DFT results

When CaSbF5 [Cc, monoclinic] is calculated with DFT-r2SCAN, the elastic constant C11 is 39.4 GPa, the elastic constant C12 is -7.6 GPa, the elastic constant C13 is 7.8 GPa, the elastic constant C22 is 66.9 GPa, the elastic constant C23 is 25.0 GPa and the elastic constant C33 is 53.5 GPa.
When C4H6CoO6 [P21/c, monoclinic] is calculated with r2SCAN+U+rVV10, the elastic constant C11 is 43.3 GPa, the elastic constant C12 is -0.3 GPa, the elastic constant C13 is 14.4 GPa, the elastic constant C22 is 13.4 GPa, the elastic constant C23 is 6.0 GPa and the elastic constant C33 is 58.9 GPa.